Calculated properties

MnSn(BO3)2 (R-3) by r2SCAN+U (remark: without LO-TO splitting) => highest Γ-point phonon frequency 1239 1/cm
trigonal MgZn2Te3 (magnesium zinc telluride) (No. 157) by GGA-PBEsol (remark: without LO-TO splitting) => highest Γ-point phonon frequency 257 1/cm
monoclinic Y2O2(O2) (No. 12) by r²SCAN (remark: without LO-TO splitting) => highest Γ-point phonon frequency 898 1/cm
monoclinic Ag2HgSiTeSe3 (No. 8) by r2SCAN+rVV10 (remark: without LO-TO splitting) => highest Γ-point phonon frequency 414 1/cm
monoclinic Pt5Ge (platinum germanide) (No. 12) by PET-MAD-S 1.6 (machine-learned potential) (remark: without LO-TO splitting) => highest Γ-point phonon frequency 199 1/cm
C4F6 (R-3m) by rVV10 (remark: without LO-TO splitting) => highest Γ-point phonon frequency 2317 1/cm
tetragonal Pd5Mn2Sb (palladium manganese antimonide) (No. 139) by PET-OMat-S (machine-learned potential) (remark: not the ground state; without LO-TO splitting) => highest Γ-point phonon frequency 234 1/cm
rhombohedral W2GaC (tungsten gallium carbide) (No. 160) by r²SCAN (remark: without LO-TO splitting) => highest Γ-point phonon frequency 680 1/cm